Computed values

* SrLi4P2 (R-3m, rhombohedral), free holes: HSE06 + spin-orbit coupling S at carrier concentration 1e+18 cm⁻³ and T = 900 K 660 uV/K, S at carrier concentration 1e+19 cm⁻³ and T = 900 K 462 uV/K, S at carrier concentration 1e+20 cm⁻³ and T = 900 K 268 uV/K, S at carrier concentration 1e+21 cm⁻³ and T = 900 K 106 uV/K
* BiNbO4 (I41/a), electrons: r²SCAN + spin-orbit coupling S at carrier concentration 1e+18 cm⁻³ and T = 900 K -833 uV/K, S at carrier concentration 1e+19 cm⁻³ and T = 900 K -634 uV/K, S at carrier concentration 1e+20 cm⁻³ and T = 900 K -436 uV/K, S at carrier concentration 1e+21 cm⁻³ and T = 900 K -238 uV/K
* KNaNdTaO5 (P4/nmm), electrons: hybrid DFT (HSE06) S at carrier concentration 1e+18 cm⁻³ and T = 900 K -626 uV/K, S at carrier concentration 1e+19 cm⁻³ and T = 900 K -428 uV/K, S at carrier concentration 1e+20 cm⁻³ and T = 900 K -235 uV/K, S at carrier concentration 1e+21 cm⁻³ and T = 900 K -76 uV/K
* Sc2CaS4 (Pnma, orthorhombic), free holes: HSE06 + spin-orbit coupling S at carrier concentration 1e+18 cm⁻³ and T = 900 K 647 uV/K, S at carrier concentration 1e+19 cm⁻³ and T = 900 K 450 uV/K, S at carrier concentration 1e+20 cm⁻³ and T = 900 K 258 uV/K, S at carrier concentration 1e+21 cm⁻³ and T = 900 K 112 uV/K
* ScGeSe3 (Cmc21, orthorhombic), free carriers (electrons): HSE06 + spin-orbit coupling S at carrier concentration 1e+18 cm⁻³ and T = 900 K 3 uV/K, S at carrier concentration 1e+19 cm⁻³ and T = 900 K 3 uV/K, S at carrier concentration 1e+20 cm⁻³ and T = 900 K 3 uV/K, S at carrier concentration 1e+21 cm⁻³ and T = 900 K 3 uV/K
* ZrHfCa2N4 (P2/m, monoclinic), free carriers (electrons): r²SCAN + spin-orbit coupling (remark: The undoped crystal's own electrons and holes change the coefficient by 10 μV/K or more up to 10¹⁸ per cm³ at 900 K, and the second set's often at heavier doping and lower temperature too. Those values hang on the gap, and on giving electrons and holes the same relaxation time. r2SCAN usually makes a gap too narrow. HSE06 gives these bands a gap of 1.37 eV) S at carrier concentration 1e+18 cm⁻³ and T = 900 K -475 uV/K, S at carrier concentration 1e+19 cm⁻³ and T = 900 K -418 uV/K, S at carrier concentration 1e+20 cm⁻³ and T = 900 K -229 uV/K, S at carrier concentration 1e+21 cm⁻³ and T = 900 K -81 uV/K
* Rb2CuVS4 (Fddd), holes: HSE06 + spin-orbit coupling S at carrier concentration 1e+18 cm⁻³ and T = 900 K 799 uV/K, S at carrier concentration 1e+19 cm⁻³ and T = 900 K 600 uV/K, S at carrier concentration 1e+20 cm⁻³ and T = 900 K 402 uV/K, S at carrier concentration 1e+21 cm⁻³ and T = 900 K 205 uV/K
* rhombohedral WLaN3, free holes: r²SCAN + spin-orbit coupling (remark: The undoped crystal's own electrons and holes change the coefficient by 10 μV/K or more up to 10¹⁸ per cm³ at 900 K, and the second set's often at heavier doping and lower temperature too. Those values hang on the gap, and on giving electrons and holes the same relaxation time. r2SCAN usually makes a gap too narrow. HSE06 gives these bands a gap of 1.91 eV) S at carrier concentration 1e+18 cm⁻³ and T = 900 K 752 uV/K, S at carrier concentration 1e+19 cm⁻³ and T = 900 K 589 uV/K, S at carrier concentration 1e+20 cm⁻³ and T = 900 K 392 uV/K, S at carrier concentration 1e+21 cm⁻³ and T = 900 K 202 uV/K